{"compound": "orthorhombic BaTbAgTe₃", "space_group": "Cmcm, No. 63", "system": "at 300 K", "method": "r2SCAN+rVV10", "median speed (heat carriers along the best direction) [km/s]": 1.4, "median lifetime (heat carriers along the best direction) [ps]": 13}
{"compound": "CuTaS3", "space_group": "Pnma", "system": "at 300 K", "method": "r2SCAN", "median speed (heat carriers along the worst direction) [km/s]": 1.6, "median lifetime (heat carriers along the worst direction) [ps]": 57}
{"compound": "rutile-type iridium(IV) oxide", "system": "at 600 K", "method": "r2SCAN", "median speed (heat carriers along the best direction) [km/s]": 3.0, "median lifetime (heat carriers along the best direction) [ps]": 17}
{"compound": "MoPt2-type VPt₂", "system": "at 300 K", "method": "r2SCAN", "median speed (heat carriers along the best direction) [km/s]": 1.5, "median lifetime (heat carriers along the best direction) [ps]": 7.9}
{"compound": "trigonal strontium astatide", "space_group": "P3̄m1, No. 164", "system": "at 300 K", "method": "r2SCAN+rVV10", "median speed (heat carriers along the worst direction) [km/s]": 0.58, "median lifetime (heat carriers along the worst direction) [ps]": 19}
{"compound": "rhombohedral BaZn₂(AsO₄)₂", "space_group": "R3̄, No. 148", "system": "at 300 K", "method": "r2SCAN", "median speed (heat carriers along the best direction) [km/s]": 1.9, "median lifetime (heat carriers along the best direction) [ps]": 6.0}
{"compound": "AuF", "space_group": "Pnma", "system": "at 300 K", "method": "r2SCAN+rVV10", "median speed (heat carriers along the worst direction) [km/s]": 0.73, "median lifetime (heat carriers along the worst direction) [ps]": 11}
{"compound": "trigonal WMoSe₂S₂", "space_group": "P3m1, No. 156", "system": "at 600 K", "method": "r2SCAN+rVV10", "median speed (heat carriers along the worst direction) [km/s]": 1.4, "median lifetime (heat carriers along the worst direction) [ps]": 61}
{"compound": "orthorhombic RbTbZnTe₃", "space_group": "Cmcm, No. 63", "system": "at 300 K", "method": "r2SCAN+rVV10", "median speed (heat carriers along the best direction) [km/s]": 1.2, "median lifetime (heat carriers along the best direction) [ps]": 11}